* LiAg3 (Pm-3m): PBEsol cell volume (Z = 1) 63.85 Å³
* Y4InSeS2 (I-4m2): PET-MAD-S 1.6 (machine-learned potential) cell volume V 391.5 Å³, number of formula units Z 2
* YBi12O20 (I23): r2SCAN unit cell volume 1065 Å³, number of formula units Z 2
* TiHfN2 (R-3m): PBEsol cell volume V (hexagonal axes) 124.8 Å³, number of atoms in the cell 12
* Ba3RuP3 (P-1): r2SCAN volume of the unit cell 1552 Å³, number of atoms in the cell 56
* SrGdCrO4 (I4mm): r²SCAN+U unit cell volume (Z = 2) 177.4 Å³
* BiCoGeO5 (Pm): r²SCAN+U+rVV10 cell volume (Z = 1) 93.44 Å³
* MgScZr (P3m1): PBEsol volume of the unit cell (Z = 1) 68.53 Å³